{"formula": "m-ZrO2", "case": "defect pair of C replacing O and an interstitial F atom", "xc": "r2SCAN", "remark": "C_O–F_i(-1) can rearrange into a lower defect; the host may rearrange around C_O–F_i(-1); C_O–F_i can rearrange into a lower defect", "metastable transition level above valence band (-1/-2) [eV]": 3.55}
{"formula": "HfO2", "sg": "Pca21", "case": "vacancy of O next to a vacancy of O", "xc": "HSE06", "metastable transition level above valence band (+4/+3) [eV]": 3.78, "metastable transition level below conduction band (+4/+3) [eV]": 2.30, "metastable transition level above valence band (+3/+2) [eV]": 3.56, "metastable transition level below conduction band (+3/+2) [eV]": 2.53, "metastable transition level above valence band (0/-1) [eV]": 5.17, "metastable transition level below conduction band (0/-1) [eV]": 0.91}